DFT-HSE06 predicts that Cr2O5Si (space group No. 141) (temperature: 600) (remark: without scattering by spins) has a highest principal lattice thermal conductivity at 600 K from the Peierls–Boltzmann equation with the HSE06 hybrid functional of 16.41 W m-1 K-1, a mean lattice contribution to the thermal conductivity at 600 K with all elements monoisotopic (Boltzmann equation, HSE06) of 13.41 W m-1 K-1, a HSE06 lattice thermal conductivity in the a direction at 600 K from the phonon BTE of 16.41 W m-1 K-1, a bb component of the lattice thermal conductivity tensor at 600 K (BTE with HSE06 force constants) of 16.41 W m-1 K-1 and a κL along c at 600 K (HSE06, phonon BTE) of 7.25 W m-1 K-1.